First-principles data

Co1 Cu3 F12 Rb2 [P-1]
functional: r2SCAN+U
E above hull: 0.0 meV atom⁻¹
theoretical density: 4.12 g/cm^3

C4H10N8O6 [P-1]
functional: r2SCAN+rVV10
E above hull: 311 meV atom⁻¹
crystal binding energy relative to isolated atoms: 4.30 eV/atom
theoretical density: 1.85 g/cm^3